Lu3Pb7 (Cmmm, no. 65)
functional: r2SCAN
cell volume V: 552.8 Å³
number of atoms in the cell: 20

CeRu3B2 (P6/mmm, no. 191)
functional: r2SCAN
unit-cell volume (6 atoms): 78.84 Å³

Ta2Fe7 (Fmmm)
functional: r2SCAN
unit cell volume: 464.0 Å³
number of formula units Z: 4
volume per atom: 12.89 Å³

Sb (C2/m)
functional: rVV10
volume of the conventional unit cell (4 atoms): 133.0 Å³

Bi2Te3-type In2Te3
functional: r²SCAN+D4
unit cell volume (hexagonal axes): 466.9 Å³
number of atoms in the cell: 15

Zr5TaGe4 (P4/m, no. 83)
functional: r2SCAN
cell volume V: 189.3 Å³
number of formula units Z: 1

Cu2AuAsSe4 (I-42m, no. 121)
functional: r2SCAN
conventional cell volume (16 atoms): 361.9 Å³

MnNi3 (I4/mmm, no. 139)
functional: r2SCAN
volume of the unit cell (8 atoms): 89.84 Å³

PtPdTe3Se (Cm)
functional: SCAN+rVV10
unit-cell volume: 273.6 Å³
number of atoms in the cell: 12

Mn3IrPd2 (P4/mmm)
functional: PBE
cell volume: 85.38 Å³
number of formula units Z: 1

Mg2Pt2ZnIn (P-4m2)
functional: r2SCAN
cell volume: 118.7 Å³
number of formula units Z: 1

LaVO3 (Pnma)
functional: PBE
unit-cell volume: 244.6 Å³
number of atoms in the cell: 20
volume per atom: 12.23 Å³

cubic ReO3 (Pm-3m, no. 221)
functional: HSEsol
cell volume V: 51.11 Å³
number of formula units Z: 1

Ge2Si5C (P3m1, no. 156)
functional: MACE-MPA-0 (machine-learned potential)
cell volume V (Z = 1): 148.2 Å³

NaAlSe2 (I4/mcm, no. 140)
functional: HSE06
unit cell volume (16 atoms): 370.2 Å³

V3Pd12Cu8P6 (Fm-3m)
functional: PBE
unit cell volume: 1687 Å³
number of formula units Z: 4